DFT results

| crystal | symmetry | system | functional | remark | result |
|---|---|---|---|---|---|
| CdLaCsTe₃ | Cmcm, No. 63 | p-type transport | r²SCAN with spin–orbit coupling | - | highest power factor over relaxation time (300 K) 5.7 ×10¹⁰ W/(m K² s); highest power factor over relaxation time (600 K) 14 ×10¹⁰ W/(m K² s); highest power factor over relaxation time (900 K) 20 ×10¹⁰ W/(m K² s) |
| Bi₂O₂Se | I4/mmm, No. 139 | p-type transport | HSE06 with spin–orbit coupling | - | highest power factor over relaxation time (300 K) 24 ×10¹⁰ W/(m K² s); highest power factor over relaxation time (600 K) 78 ×10¹⁰ W/(m K² s); highest power factor over relaxation time (900 K) 120 ×10¹⁰ W/(m K² s) |
| Ba₃Sb₂O₆ | P1̄, No. 2 | p-type transport | HSE06 with spin–orbit coupling | The holes are so heavy that they may hop rather than move in bands, which the calculation assumes | highest power factor over relaxation time (300 K) 2.3 ×10¹⁰ W/(m K² s); highest power factor over relaxation time (600 K) 1.8 ×10¹⁰ W/(m K² s); highest power factor over relaxation time (900 K) 1.5 ×10¹⁰ W/(m K² s) |
| kesterite Ag2ZnGeS4 | I-4 | electrons | r²SCAN with spin–orbit coupling | - | highest power factor over relaxation time (300 K) 1.7 ×10¹⁰ W/(m K² s); highest power factor over relaxation time (600 K) 4.6 ×10¹⁰ W/(m K² s); highest power factor over relaxation time (900 K) 10 ×10¹⁰ W/(m K² s) |
| Al₄Ga₂O₉ | P3̄c1, No. 165 | p-type transport | r²SCAN with spin–orbit coupling | - | highest power factor over relaxation time (300 K) 19 ×10¹⁰ W/(m K² s); highest power factor over relaxation time (600 K) 29 ×10¹⁰ W/(m K² s) |
| AlSmGe | I4₁md, No. 109 | n-type carriers | hybrid DFT (HSE06) | - | highest power factor over relaxation time (300 K) 34 ×10¹⁰ W/(m K² s); highest power factor over relaxation time (600 K) 88 ×10¹⁰ W/(m K² s); highest power factor over relaxation time (900 K) 120 ×10¹⁰ W/(m K² s) |
| SnSrF₄ | P4/nmm, No. 129 | p-type transport | HSE06 with spin–orbit coupling | - | highest power factor over relaxation time (300 K) 23 ×10¹⁰ W/(m K² s); highest power factor over relaxation time (600 K) 36 ×10¹⁰ W/(m K² s); highest power factor over relaxation time (900 K) 43 ×10¹⁰ W/(m K² s) |
| Mg₂SrO₃ | Immm, No. 71 | p-type transport | r²SCAN with spin–orbit coupling | - | highest power factor over relaxation time (300 K) 5.3 ×10¹⁰ W/(m K² s); highest power factor over relaxation time (600 K) 24 ×10¹⁰ W/(m K² s); highest power factor over relaxation time (900 K) 43 ×10¹⁰ W/(m K² s) |
| tetragonal Pb₂CsCl₅ | I4/mcm, No. 140 | p-type transport | HSE06 with spin–orbit coupling | - | highest power factor over relaxation time (300 K) 22 ×10¹⁰ W/(m K² s); highest power factor over relaxation time (600 K) 30 ×10¹⁰ W/(m K² s); highest power factor over relaxation time (900 K) 29 ×10¹⁰ W/(m K² s) |
| Ag₂BaGeSe₂S₂ | C2, No. 5 | n-type carriers | HSE06 with spin–orbit coupling | - | highest power factor over relaxation time (300 K) 5.2 ×10¹⁰ W/(m K² s); highest power factor over relaxation time (600 K) 15 ×10¹⁰ W/(m K² s); highest power factor over relaxation time (900 K) 26 ×10¹⁰ W/(m K² s) |
| GaBiTeO₆ | P312, No. 149 | p-type transport | HSE06 with spin–orbit coupling | - | highest power factor over relaxation time (with a coefficient of at least 100 microvolt per K, 600 K) 21 ×10¹⁰ W/(m K² s) |
| ZrGeTe₃Se | Cmc2₁, No. 36 | p-type transport | r²SCAN with spin–orbit coupling | The undoped crystal's own electrons and holes change the coefficient by 10 μV/K or more up to 10¹⁸ per cm³ at 600 K and up to 10¹⁹ at 900 K, and the second set's often at heavier doping and lower temperature too. Those values hang on the gap, and on giving electrons and holes the same relaxation time. r2SCAN usually makes a gap too narrow. HSE06 gives these bands a gap of 0.84 eV | highest power factor over relaxation time (300 K) 3.1 ×10¹⁰ W/(m K² s); highest power factor over relaxation time (600 K) 10 ×10¹⁰ W/(m K² s); highest power factor over relaxation time (900 K) 18 ×10¹⁰ W/(m K² s) |